Crystal & Space group & Case & Method & Remark & Result \\
\hline
Pt$_{3}$Pd$_{2}$In & Fddd, #70 & -1% biaxial strain in the (001) plane & PET-OMAD-S (machine-learned potential) & - & elastic strain energy 2.832 meV/atom; ⟨σ$_{∥}$⟩ (tension positive) -2.885 GPa \\
α-quartz SiO$_{2}$ & P3$_{2}$21, #154 & Hf$_\text{Si}$–F$_\text{i}$ complex & PBE0 & Hf_Si–F_i(+1) can rearrange into a lower defect; the host may rearrange around Hf_Si–F_i(0); Hf_Si–F_i can rearrange into a lower defect; the host may rearrange around Hf_Si–F_i(+1) & (+1/0) charge transition level above the VBM 1.19 eV \\
Y3MgCo & P-1 & - & r²SCAN & - & shortest Co–Co distance 2.30 Å; shortest Y–Co bond length 2.71 Å; shortest Mg–Mg distance 2.91 Å \\
K$_{3}$SiF$_{7}$ & P4/mbm, #127 & n-type carriers & HSE06 with spin–orbit coupling & - & thermoelectric power (TEP) at room temperature with doping of 1e+18 per cubic centimetre -416 μV/K; thermoelectric power (TEP) at room temperature with doping of 1e+19 per cubic centimetre -224 μV/K; thermoelectric power (TEP) at room temperature with doping of 1e+20 per cubic centimetre -73 μV/K \\
Y$_{3}$Ag$_{4}$Sn$_{4}$ & Immm, #71 & - & r²SCAN & - & number of electrons in occupied 5p states per Sn atom 3.3; normalized first moment of the occupied Sn 5p projected density of states about E$_{F}$ -2.70 eV \\
CdSiSb2 & I-42d & at 300 K & r²SCAN+rVV10 & - & κ$_{ph}$ ∥ a 6.2 W/m·K; b-direction phonon thermal conductivity k$_{ph}$ 6.2 W/m·K; lattice thermal conductivity along the c axis 5.5 W/m·K \\
K$_{5}$NpF$_{9}$ & Cmc2$_{1}$, #36 & - & r²SCAN+U & - & formation enthalpy -3.37 eV/atom \\
GaSbTe$_{3}$ & P2$_{1}$/m, #11 & - & r²SCAN+rVV10 & - & electron mass parallel to the b-axis 0.25 m₀; electron effective mass at 7° from the a axis 0.73 m₀; effective electron mass at 7° to the ab-plane normal 0.88 m₀ \\